Computed values

With r²SCAN, we obtain for TaSr₂O₃N (Immm) a me* (DOS) of 1.0 m₀, a 300 K effective density of conduction-band states NC of 2.6e+19 per cm³, an energy separation to the next conduction band of 1.04 eV, an effective mass (holes) of 0.40 m₀, a m*_DOS,h of 1.1 m₀ and an effective density of states at the valence band edge at 300 K of 2.9e+19 per cm³.
Calculations on MoTi₃Ge₂ (P3̄m1) with r²SCAN yield a mass density of 6.922 g/cc, an average distance from each atom to its closest neighbor of 2.619 Å, a cell length a of 4.479 Å, a cell length c of 5.313 Å and a ⟨dNN⟩ (Ge site, 14-fold coordination) of 2.946 Å.
With optB88-vdW, we obtain for a (001)-oriented AlPt₆Y₂ surface (C2/m) (18.0 Å film) an electronic density of states near the Fermi level (within about 0.2 eV) of 0.459 states/eV per atom.
With r²SCAN, we obtain for GaSO₄F (C2/c) a first-neighbor distance r(S–O) of 1.47 Å and a first-neighbor distance r(Ga–F) of 1.90 Å.
Calculations on AgCd2GaO4 (Aem2) with MACE-MPA-0 (machine-learned potential) yield a ΔEf of -1.20 eV atom⁻¹.
With r²SCAN, we obtain for YLa₃Ge₂ (Immm) a density of electronic states at εF of 0.66 per eV per atom.
Calculations on Ba6Y3Cu9O20 (Pmmm) with r²SCAN yield a Ba 5d partial density of states at the Fermi level per eV per Ba atom of 0.037, an Y 4d partial density of states at the Fermi level per eV per Y atom of 0.006, a Cu 3d partial density of states at the Fermi level per eV per Cu atom of 0.46 and an O 2p partial density of states at the Fermi level per eV per O atom of 0.27.
With r2SCAN+U, we obtain for Sr4MoO6 (C2/c) a me* (DOS) of 13 m₀, a 300 K effective density of conduction-band states NC of 1.2e+21 per cm³, a gap to the next-higher conduction band in the same spin channel of 0.00 eV, an effective mass (holes) of 7.0 m₀, a m*_DOS,h of 9.1 m₀ and an effective density of states at the valence band edge at 300 K of 6.8e+20 per cm³.
With r²SCAN, we obtain for GaZnCuPd (F4̄3m) an interband imaginary permittivity ε″ at 3 eV of 10 and an interband imaginary permittivity ε″ at 5 eV of 7.2.
Calculations on Au₅Cu₄Pt (P4/mmm) with r²SCAN yield an average interband ε₂ between 800 and 2500 nm of 20.
Calculations on MnPbTl₂Cl₆ (P1̄) with r2SCAN+U+rVV10 yield a convex hull distance ΔE_hull of 42 meV atom⁻¹, a mass density of 5.17 g/cc and a ΔHf (incl. SOC) of -1.284 eV atom⁻¹.
Calculations on HgPb₃Se₂Te₂ (P3m1) with r²SCAN yield an electron effective mass m* of 0.13 m₀.
Calculations on a (001)-oriented germanium surface (P4₃2₁2) (top layer Ge, then Ge, from the bulk band edges) with HSE yield a surface EA of 4.35 eV. In experiments on Ge (diamond, Fd-3m), the surface electron affinity is 4.13 eV (298 K).
Calculations on amorphous magnesium indium tin zinc oxide (Mg₀.₂₈In₀.₂₆Sn₀.₂₃Zn₀.₂₃O₁.₃₆) with r2SCAN+rVV10 (remark: a learned potential made the glass) yield a ρ of 5.715 g/cc, an elastic modulus (E) of 116.663 GPa, a cation coordination number (mean) of 5.113, a mean bond length ⟨d⟩ of 2.070 Å and a formation energy per atom of -1.997 eV atom⁻¹.
Calculations on a neutral Sr-site vacancy in Ruddlesden-Popper strontium orthostannate (I4/mmm) (Sr-rich) with r²SCAN yield a ΔEf of 8.72 eV.
With rVV10, we obtain for Ca2PbI6 (C2/m) a bulk modulus B0 of 16 GPa.
Calculations on magnesium plumbide (Pnma) with r²SCAN yield a n(Pb 6s) per atom summed over filled states of 1.8, a band center ε_6s − EF of occupied Pb states of -9.14 eV, a n(Pb 6p) per atom summed over filled states of 4.4 and a band center ε_6p − EF of occupied Pb states of -2.49 eV.
Calculations on ZrZnBa₂S₅ (Cmc2₁) with HSE06 + spin-orbit coupling yield a Seebeck coefficient S (undoped, DOS scattering, 900 K) of -951 μV K⁻¹.
Calculations on titanium beryllide (I4/mmm) with revTPSS yield a ΔEf of -0.15 eV atom⁻¹.
Calculations on Ni₂CdCl₆ (P3̄1m) with HSE yield a size of the largest magnetic moment inside any nickel atomic sphere of 1.69 μ_B.
With r2SCAN+rVV10 with HSE06 band edges, we obtain for ditantalum nitride (101̄0)/t-ZrO₂(100), lattice match 2 (remark: this method failed a lab check: a barrier's change between two metals on one substrate) a barrier height ΦBn of 1.42 eV and a barrier height ΦBp of 4.27 eV.
Calculations on SrFe₂P₄O₁₄ (P1̄) with r2SCAN+U yield a net magnetic moment μ of 0.00 μB per atom.
With r²SCAN, we obtain for TaNi4Ga (C2/m) a density of states at the Fermi energy including spin-orbit interaction of 0.43 per eV per atom.
With HSE, we obtain for Pt₅SiAs (P4/mmm) (remark: without LO-TO splitting) an ω_max(Γ) of 252 cm-1.
Calculations on Zr2Co3Al (P63/mmc) with r²SCAN yield a Weiss temperature θW of 92 K.
Calculations on PtNb₂Ti₃ (Cmmm) with r²SCAN yield a width of the hyperbolic region of 0.00 eV and an average interband ε₂ between 800 and 2500 nm of 61.
With r2SCAN+rVV10, we obtain for GaTl₂NaI₄ (P2/m) a convex hull distance ΔE_hull of 60 meV atom⁻¹, an E_coh per atom of 2.62 eV atom⁻¹, a mass density of 5.55 g/cc and a ΔHf (incl. SOC) of -0.732 eV atom⁻¹.
Calculations on a Sn interstitial in strontium stannate (Cmcm) with HSE (remark: further charges may be stable) yield a (2+/4+) level relative to the valence band maximum of 1.78 eV, a (2+/4+) level's depth below the conduction band minimum of 2.35 eV, a (0/2+) level relative to the valence band maximum of 3.92 eV and a (0/2+) level's depth below the conduction band minimum of 0.21 eV.
Calculations on ferric titanate (Cmc2₁) with r2SCAN+U yield a mh* (∥ b) of 2.2 m₀, an a-axis hole mass mh,a of 3.3 m₀ and a hole mass parallel to the c-axis of 5.5 m₀.
Calculations on Rh₂BaF₁₂ (P1̄) with r2SCAN+rVV10 yield a shear modulus of 16.7 GPa, an elastic modulus (E) of 42.1 GPa, a Poisson's ratio σ of 0.26, a mass density of 4.74 g/cc, a bulk modulus of 28.6 GPa and a universal elastic anisotropy (AU) of 0.70.
With HSE, we obtain for CaZr(SO4)3 (R3c) a net magnetic moment μ of 0.00 μB per atom.
Calculations on NbY₃N₄ (Cmmm) with r²SCAN yield a lightness in the CIE L*a*b* color space of 52, a CIELAB a* of 24, a CIELAB yellow-blue coordinate b* of 3 and a C* of 24.